First-principles data

Q: What does r2SCAN+rVV10 give for V2NiPt2Pd [Pmm2] (remark: doubtful: it includes the strain energy of another functional's geometry)?
A: The formation energy referenced to the Pmm2 phases of V2Pt3Pd and V2Ni3Pd is -19.62 meV/atom.